First-principles data

compound & symmetry & case & functional & remark & result \\
\hline
Ti2GaC & R-3m & neutral C-on-Ga antisite, 64-atom cell & HSE06 & - & DOS within ~0.4 eV of EF 0.279 states/eV per atom \\
film of crystalline Ti3Pt on amorphous HfSiO4 & - & - & r²SCAN & a learned potential made the glass; this method failed its lab check & effective work function of the metal on the dielectric 3.868 eV \\
Sr3EuRhO6(10-11) surface & #167 & O termination above SrEu & r²SCAN & - & E_vac − EF 2.4 eV \\
Bi2In2S5O & #1 & (010) biaxial strain, ε = -0.75% & DD-PBE0 & - & calculated direct gap Eg,dir 2.311 eV \\
cubic perovskite RbHgF3 & - & - & r²SCAN & - & average volume of rubidium atoms by Bader partitioning 27.4 Å3; average volume of mercury atoms by Bader partitioning 17.5 Å3; average volume of fluorine atoms by Bader partitioning 16.2 Å3 \\
Ba6Bi2PN & #14 & - & r²SCAN+rVV10 & - & dNN(Ba–N) 2.78 Å; dNN(Ba–P) 3.11 Å; dNN(Ba–Bi) 3.55 Å \\
Li2CuAs & P63/mmc & - & r²SCAN & - & interband contribution to ε2 at 3 eV 11; interband contribution to ε2 at 5 eV 8.6 \\
V5F11 & P21/c & - & r²SCAN+U & - & dNN(V–F) 1.89 Å \\
BaGe2P2 & P42mc & Ba vacancy, site 2a at 0 0 0 & r²SCAN with HSE06 band edges & - & transition level ε(−/0) measured from the VBM 0.01 eV; transition level ε(−/0) measured down from the CBM 1.24 eV; transition level ε(2−/−) measured from the VBM 0.05 eV; transition level ε(2−/−) measured down from the CBM 1.20 eV \\
BaNb4O11 & #182 & - & r²SCAN & - & powder SHG coefficient 0.00 pm/V; maximum second-order NLO coefficient d for co-polarized fundamental and SH waves 0.00 pm/V \\
K2Co3AcF12 & #148 & - & r²SCAN+U & - & on-site magnetic moment m_Co 2.83 μ_B \\
Ba3Ru4Ga4 & #217 & - & HSE06 & - & calculated energy band gap 0.0 eV \\
dimagnesium carbide & #225 & interstitial Ga atom (Ga_i) & a hydrogen-like model (on r²SCAN's band mass) & a hydrogen-like estimate & EC − ED (DD-RSH-CAM) 0.02 eV \\
NaEr(PO4)F & C2/m & holes & HSE06 & The holes are so heavy that they may hop rather than move in bands, which the calculation assumes & maximum PF/τ at 300 K 18 ×10¹⁰ W/(m K² s); maximum PF/τ at 600 K 19 ×10¹⁰ W/(m K² s); maximum PF/τ at 900 K 19 ×10¹⁰ W/(m K² s) \\
Ba2AuAs & Fm-3m & - & HSE06 & - & high-frequency dielectric constant ε∞ 15.2; refraction index 3.89; birefringence magnitude 0.000; R (below Eg) 0.350; electronic part of the polarisability (αel) 24.4 Å³ per formula unit \\
KH4F5 & #88 & - & r²SCAN shifted to the HSE06 gap & - & direct absorption edge (α = 1 μm⁻¹) 10.02 eV; calculated energy difference ΔE (absorption onset minus band gap) 0.08 eV; direct absorption edge (α = 10 μm⁻¹) 10.69 eV; α at 589 nm (direct transitions only) 0.00 per μm; ideal solar cell efficiency η (thickness L = 0.5 μm, direct absorption) 0.0 % \\